Formula	Space group	Functional	Result
PuNBr	P4/nmm	r2SCAN+rVV10	other spins edge below the valence band top 1.33 eV; other spins edge above the conduction band bottom 1.21 eV
AgCu<sub>2</sub>Al<sub>4</sub>	Cmmm	DFT-HSE06	density of states within about 0.2 eV of the Fermi level 0.243 states/eV per atom